We ran hybrid DFT (HSE06) on Wᵢ in tetragonal Sc₂WO₆ (space group P4₂/mnm) (remark: further charges may be stable) and found that its (+1/0) level relative to the valence band maximum is 3.38 eV.

When V(Se) in rhombohedral TlDySe₂ (space group R3̄m) is calculated with r2SCAN+rVV10 with HSE06 band edges (remark: further charges may be stable; 4f levels left out), the (+2/+1) level relative to the valence band maximum is 0.48 eV, the (+2/+1) level's depth below the conduction band minimum is 1.22 eV, the (+1/0) level relative to the valence band maximum is 0.81 eV and the (+1/0) level's depth below the conduction band minimum is 0.89 eV.

When Oᵢ in monoclinic CaZn₃O₄ (space group Cm) is calculated with r2SCAN with HSE06 band edges (remark: further charges may be stable), the (+1/0) level relative to the valence band maximum is 0.93 eV, the (+1/0) level's depth below the conduction band minimum is 2.09 eV, the (0/-2) level relative to the valence band maximum is 2.34 eV and the (0/-2) level's depth below the conduction band minimum is 0.68 eV.

When Ag(Hg) in cinnabar-type mercury selenide is calculated with hybrid DFT (HSE06) (remark: further charges may be stable), the (+1/-1) level relative to the valence band maximum is 0.39 eV and the (+1/-1) level's depth below the conduction band minimum is 1.03 eV.

We ran hybrid DFT (HSE06) on Mo(Ca) in scheelite-type calcium molybdate and found that its (+1/0) level relative to the valence band maximum is 4.06 eV, its (+1/0) level's depth below the conduction band minimum is 1.01 eV, its (0/-1) level relative to the valence band maximum is 4.37 eV and its (0/-1) level's depth below the conduction band minimum is 0.69 eV.

We ran hybrid DFT (HSE06) on F(O) in rhombohedral SrC₂O₂N₂ (strontium cyanate) (space group R3c) (site 18b at 0.17 0.42 0.54) (remark: further charges may be stable) and found that its (+1/-1) level relative to the valence band maximum is 3.22 eV and its (+1/-1) level's depth below the conduction band minimum is 2.16 eV.

When O(As) in orthorhombic K₂LiInAs₂ (space group Cmce) (site 8f at 0 0.1 0.23) is calculated with r2SCAN+rVV10 with HSE06 band edges (remark: further charges may be stable), the (+1/-1) level relative to the valence band maximum is 1.19 eV and the (+1/-1) level's depth below the conduction band minimum is 0.22 eV.

We ran DD-RSH-CAM on V(Mg) in monoclinic CaMgGe₂O₆ (space group C2/c) (remark: further charges may be stable) and found that its (+2/-1) level relative to the valence band maximum is 3.11 eV, its (+2/-1) level's depth below the conduction band minimum is 4.05 eV, its (-1/-2) level relative to the valence band maximum is 3.20 eV and its (-1/-2) level's depth below the conduction band minimum is 3.95 eV.

We ran r2SCAN with HSE06 band edges on N vacancy in ZnGa2GeN4 (space group I-42m) and found that its (+3/+2) level relative to the valence band maximum is 0.22 eV, its (+3/+2) level's depth below the conduction band minimum is 2.77 eV, its (+2/+1) level relative to the valence band maximum is 0.30 eV, its (+2/+1) level's depth below the conduction band minimum is 2.69 eV, its (+1/0) level relative to the valence band maximum is 2.61 eV and its (+1/0) level's depth below the conduction band minimum is 0.38 eV.

We ran r2SCAN with HSE06 band edges on interstitial Cu in delafossite CuRhO2 (space group R-3m) and found that its (+1/0) level relative to the valence band maximum is 2.19 eV and its (+1/0) level's depth below the conduction band minimum is 0.06 eV.

When Zr(Sc) in double perovskite Sr₂ScSbO₆ (space group P2₁/c) is calculated with DD-RSH-CAM, the (+1/-1) level relative to the valence band maximum is 6.09 eV and the (+1/-1) level's depth below the conduction band minimum is 1.24 eV.

We ran r2SCAN+rVV10 with HSE06 band edges on V(O) in monoclinic Pb(OH)Cl (lead hydroxychloride) (space group C2/m) (remark: further charges may be stable) and found that its (+2/0) level relative to the valence band maximum is 1.54 eV and its (+2/0) level's depth below the conduction band minimum is 2.24 eV.

When the Si(Hf)–Ti(Hf) center in zircon-type hafnium silicate is calculated with DFT (r2SCAN) (remark: the host may rearrange around Si_Hf–Ti_Hf(+2)), the (+2/+1) level relative to the valence band maximum is -0.23 eV.

When Zr vacancy in Zr2ON2 (space group P1) (site 1a at 0.79 0.32 0.04) is calculated with hybrid DFT (HSE06) (remark: further charges may be stable), the (+4/+2) level relative to the valence band maximum is 1.02 eV, the (+4/+2) level's depth below the conduction band minimum is 1.63 eV, the (+2/-4) level relative to the valence band maximum is 1.33 eV and the (+2/-4) level's depth below the conduction band minimum is 1.32 eV.

When S(Se) in orthorhombic ordered BaSe₀.₂₅S₀.₇₅ (space group Cmmm) is calculated with DD-RSH-CAM, the (+2/0) level relative to the valence band maximum is 0.41 eV and the (+2/0) level's depth below the conduction band minimum is 3.30 eV.

When S vacancy in alpha-AgSbS2 (space group C2/c) (site 8f at 0.14 0.15 0.7) is calculated with hybrid DFT (HSE06) (remark: further charges may be stable), the (+2/0) level relative to the valence band maximum is 0.72 eV and the (+2/0) level's depth below the conduction band minimum is 1.40 eV.